ReB2-type osmium diboride was studied in r2SCAN meta-GGA, where its resistivity at 300 K of a square wire 8 nm wide in r2SCAN equals 35.6 μΩ cm.